{"formula": "Co2Si", "sg": "I4/mmm", "case": "constrained to the Pt2Si lattice", "xc": "DFT-PBE", "c-axis unscreened plasma energy [eV]": 4.764, "product of resistivity and electron mean free path, averaged over directions [10⁻¹⁶ Ω m²]": 6.848, "(ρλ)_ab [10⁻¹⁶ Ω m²]": 6.947, "bulk resistivity × MFP, c direction [10⁻¹⁶ Ω m²]": 6.659}
{"formula": "Ti2AgAl", "sg": "I4/mmm", "xc": "DFT-PBEsol", "c-axis unscreened plasma energy [eV]": 4.042, "product of resistivity and electron mean free path, averaged over directions [10⁻¹⁶ Ω m²]": 7.704, "(ρλ)_ab [10⁻¹⁶ Ω m²]": 6.581, "bulk resistivity × MFP, c direction [10⁻¹⁶ Ω m²]": 11.69}
{"formula": "D022 TiAl3", "xc": "DFT (r2SCAN)", "remark": "doubtful", "c-axis unscreened plasma energy [eV]": 4.144}
{"formula": "TiNbB", "sg": "P3m1", "case": "on the lattice of TiNbC", "xc": "DFT (r2SCAN)", "remark": "doubtful", "c-axis unscreened plasma energy [eV]": 2.118}
{"formula": "TaAl3", "sg": "I4/mmm", "case": "constrained to the HfAl3 lattice", "xc": "DFT-PBEsol", "remark": "doubtful", "c-axis unscreened plasma energy [eV]": 2.212}
{"formula": "NiCu", "sg": "P4/mmm", "case": "constrained to the IrCu lattice", "xc": "DFT (LDA)", "c-axis unscreened plasma energy [eV]": 4.807, "product of resistivity and electron mean free path, averaged over directions [10⁻¹⁶ Ω m²]": 6.973, "(ρλ)_ab [10⁻¹⁶ Ω m²]": 6.236, "bulk resistivity × MFP, c direction [10⁻¹⁶ Ω m²]": 9.132}
{"formula": "PtCu", "sg": "I41/amd", "xc": "DFT (r2SCAN)", "remark": "doubtful", "c-axis unscreened plasma energy [eV]": 4.552}
{"formula": "Ti2HfC3", "sg": "I4/mmm", "xc": "DFT (r2SCAN)", "remark": "doubtful", "c-axis unscreened plasma energy [eV]": 3.505}